Computed values

At the HSE06 hybrid DFT level, K3LaBi2S6 [C2/m, no. 12] shows a computed band gap of 3.0 eV.
According to r²SCAN+U, Mn2(CO3)3 [P-1, no. 2] has a shear modulus of 14.1 GPa, an elastic modulus of 37.2 GPa, a negative ratio of transverse to axial strain of 0.32, a D_calc of 2.47 g cm⁻³, a bulk modulus −V(∂P/∂V) of 29.2 GPa and an elastic anisotropy index Aᵁ of 5.2.